Calculated properties

Crystal  Space group  Functional  Volume [Å³ per atom]
SmBiAl2Mo2O12  P21  r²SCAN  11.4
SrAgScF6  P-31c  r²SCAN  16.4
radium niobium oxide RaNbO3  #221  r²SCAN  14.2
indium aluminum antimonide In2AlSb3  #156  GGA-PBEsol  32.7